{"compound": "ordered Ba0.5Ca0.5Hf0.5Zr0.5O3", "space_group": "#216", "method": "PBEsol", "unit cell volume [Å³]": 561.4, "number of atoms in the cell": 40}
{"compound": "ZnBe2O3", "space_group": "Cmc21", "method": "r²SCAN", "unit cell volume [Å³]": 198.2, "number of atoms in the cell": 24}
{"compound": "HfTi2Ni3PdAs4", "space_group": "#6", "method": "r²SCAN", "unit cell volume (Z = 1) [Å³]": 169.6, "volume per atom [Å³]": 15.42}
{"compound": "K2Sn(OH)6", "space_group": "#148", "method": "HSE06", "unit cell volume (hexagonal axes) [Å³]": 482.0, "number of atoms in the cell": 45}
{"compound": "Ca2Co7", "space_group": "#166", "method": "r²SCAN", "unit cell volume (hexagonal axes) [Å³]": 788.4, "number of atoms in the cell": 54}
{"compound": "CeIrAl4Si2", "space_group": "#123", "method": "r²SCAN", "unit cell volume (8 atoms) [Å³]": 143.8, "volume per atom [Å³]": 17.98}
{"compound": "Sc4PdPtCd2Zn4", "space_group": "#8", "method": "PBEsol", "unit cell volume (24 atoms) [Å³]": 416.0}
{"compound": "Ni3Ir8", "space_group": "#12", "method": "r²SCAN", "unit cell volume (Z = 2) [Å³]": 293.0, "volume per atom [Å³]": 13.32}
{"compound": "KNiFeAs2", "space_group": "#119", "method": "PBE", "unit cell volume [Å³]": 200.2, "number of atoms in the cell": 10}
{"compound": "BaRh2GaAs", "space_group": "#107", "method": "r²SCAN", "unit cell volume (10 atoms) [Å³]": 213.6}
{"compound": "LaCuZn", "space_group": "Imm2", "method": "PET-OMat-S (machine-learned potential)", "unit cell volume (Z = 4) [Å³]": 255.6, "volume per atom [Å³]": 21.30}
{"compound": "TaSi", "space_group": "#65", "method": "r²SCAN", "unit cell volume [Å³]": 62.31, "number of atoms in the cell": 4}
{"compound": "MgAuIn", "space_group": "#216", "method": "PBEsol", "unit cell volume [Å³]": 265.0, "number of formula units Z": 4}
{"compound": "L10 CuNi", "space_group": "P4/mmm", "method": "MACE-MPA-0 (machine-learned potential)", "unit cell volume (Z = 1) [Å³]": 22.93}
{"compound": "MgMnSe2", "space_group": "#115", "method": "r2SCAN+rVV10", "unit cell volume (4 atoms) [Å³]": 101.3}
{"compound": "In3BN4", "space_group": "#156", "method": "LAK", "unit cell volume [Å³]": 110.5, "number of atoms in the cell": 8}
{"compound": "Ag2FeGeSe4", "space_group": "#7", "method": "r²SCAN", "unit cell volume [Å³]": 397.6, "number of atoms in the cell": 16}
{"compound": "Ce2ScI6", "space_group": "C2/m", "method": "r2SCAN+rVV10", "unit cell volume (Z = 2) [Å³]": 697.9}
{"compound": "V2W2CN3", "space_group": "Pmm2", "method": "optB88-vdW", "unit cell volume (8 atoms) [Å³]": 77.40}
{"compound": "BaV3O8", "space_group": "#12", "method": "PET-OMat-S (machine-learned potential)", "unit cell volume (24 atoms) [Å³]": 384.2}
{"compound": "TiNb2WN4", "space_group": "#25", "method": "HISS", "unit cell volume (Z = 1) [Å³]": 79.28}
{"compound": "NaHf3P4", "space_group": "#166", "method": "r²SCAN", "unit cell volume (hexagonal axes) [Å³]": 468.5, "number of atoms in the cell": 24}
{"compound": "Ba2Mg2Al15", "space_group": "#166", "method": "r²SCAN", "unit cell volume (hexagonal axes, 57 atoms) [Å³]": 1143, "volume per atom [Å³]": 20.05}
{"compound": "InGaTe2", "space_group": "P63mc", "method": "PBE+D4", "unit cell volume (8 atoms) [Å³]": 262.1}